[r2SCAN meta-GGA] holmium tantalum oxide (HoTaO4) (C2/c, No. 15): formation energy per atom = -3.59 eV/atom
[r2SCAN+rVV10] RuSnSi2As5 (Pca21): formation energy per atom = -0.16 eV/atom
[SCAN] chalcopyrite CuInSe2 (I-42d, No. 122): formation energy per atom = -0.50 eV/atom [lab value: formation enthalpy = -200 kJ/mol]
[WC] barium yttrium arsenide (BaYAs) (I4/mmm, No. 139) (remark: doubtful: it includes the strain energy of another functional's geometry): formation energy per atom = -1.01 eV/atom
[r2SCAN meta-GGA] intermetallic Ba2Au4AlSn3 (P-4m2, No. 115): formation energy per atom = -0.64 eV/atom
[BEEF-vdW] gallium tin selenide (Ga4SnSe7) (Pc, No. 7): formation energy per atom = -0.58 eV/atom
[PET-OMat-S (machine-learned potential)] CdGa2S2Se2 (P1): formation energy per atom = -0.65 eV/atom
[r2SCAN+rVV10] C30H22N4O8 (P-1, No. 2): formation energy per atom = -0.25 eV/atom